Computed values

Crystal & Space group & Theory & Remark & Result \\
\hline
BAl$_{4}$Sb$_{3}$As$_{2}$ & R3m, #160 & DFT (r2SCAN) & - & cell volume (hexagonal axes, 30 atoms) 752.6 Å³ \\
LaSc3Se6 & Imm2 & MACE-MPA-0+D3(BJ) (machine-learned potential) & - & volume of the conventional unit cell 502.6 Å³; number of formula units Z 2 \\
NaCaAg$_{4}$ intermetallic & F$\bar{4}$3m, #216 & DFT (r2SCAN) & - & cell volume 510.0 Å³; number of atoms in the cell 24 \\
GeSiO$_{4}$ & F$\bar{4}$3m, #216 & rigid-ion Morse (force field) & - & conventional cell volume 452.7 Å³; number of formula units Z 4; volume per atom 18.86 Å³ \\
Ca$_{5}$MgTe$_{5}$S & Cm, #8 & DFT (r2SCAN) & - & unit cell volume (Z = 2) 722.6 Å³; volume per atom 30.11 Å³ \\
MoAl2 & P4/mmm & DFT (r2SCAN) & - & cell volume V 56.88 Å³; number of atoms in the cell 3 \\
magnesium nickel oxide (MgNi$_{4}$O$_{8}$) & Imm2, #44 & r2SCAN+U & - & volume of the conventional unit cell 263.4 Å³; number of atoms in the cell 26 \\
Ruddlesden-Popper Sr3Mo2O7 & I4/mmm & DFT (r2SCAN) & - & cell volume V 325.2 Å³; number of atoms in the cell 24 \\
Al$_{3}$O$_{3}$N & Ima2, #46 & DFT (r2SCAN) & - & volume of the conventional unit cell (28 atoms) 255.1 Å³; volume per atom 9.110 Å³ \\
Ag$_{2}$Co$_{2}$In(PO$_{4}$)$_{3}$ & C2/c, #15 & r2SCAN+U & - & cell volume 916.0 Å³; number of formula units Z 4 \\
tungsten molybdenum silicide (W$_{5}$MoSi$_{2}$) & P$\bar{4}$m2, #115 & r2SCAN+SOC & - & unit cell volume (8 atoms) 118.3 Å³ \\
Ga$_{2}$SbP & I$\bar{4}$2d, #122 & r2SCAN+rVV10 & - & conventional cell volume 381.6 Å³; number of atoms in the cell 16 \\
ScZnIn$_{2}$ intermetallic & P4/mmm, #123 & MACE-MPA-0 (machine-learned potential) & - & cell volume V 83.52 Å³; number of atoms in the cell 4 \\
C$_{19}$H$_{19}$FeN & P2$_{1}$, #4 & r2SCAN+rVV10 & - & volume of the conventional unit cell (Z = 2) 718.4 Å³; volume per atom 8.980 Å³ \\
Sn$_{7}$GeO$_{8}$ & Cm, #8 & vdW-DF-C09 & doubtful: it relaxed to a cell whose proportions differ from the given one's by over 8% & cell volume 530.8 Å³; number of formula units Z 2; volume per atom 16.59 Å³ \\
FrRb$_{2}$Ag$_{3}$Bi$_{2}$ intermetallic & R$\bar{3}$m, #166 & rVV10 & - & unit-cell volume (hexagonal axes, 24 atoms) 876.4 Å³ \\